DFT results

compound	symmetry	method	volume of the unit cell (Z = 2) [Å³]	volume per atom [Å³]
NaHS (sodium hydrosulfide)	No. 11	r2SCAN	101.9	16.98